VFe2Ni6 (C2/m)
functional: r2SCAN+SOC
orbital moments (spins along b, V): -0.011 μB

NbMnTe₄ (P2/m)
functional: r2SCAN+SOC
orbital moments (spins along b, Nb): -0.028 μB